Simulation summary

| formula | symmetry | theory | result |
|---|---|---|---|
| YCo4B4 | P4_2/n | r2SCAN meta-GGA | Y 4d electron count per atom (filled states) 2.0; occupied Y 4d band center relative to the Fermi level -3.77 eV; Co 3d electron count per atom (filled states) 7.8; occupied Co 3d band center relative to the Fermi level -2.48 eV; B 2p electron count per atom (filled states) 2.6; occupied B 2p band center relative to the Fermi level -4.61 eV |
| C15H13Cl4N3Zn | Imm2 | r2SCAN+rVV10 | C 2p electron count per atom (filled states) 2.7; barycentre of the filled part of the C 2p band referenced to the valence band edge Ev -5.08 eV; Cl 3p electron count per atom (filled states) 5.7; barycentre of the filled part of the Cl 3p band referenced to the valence band edge Ev -1.11 eV |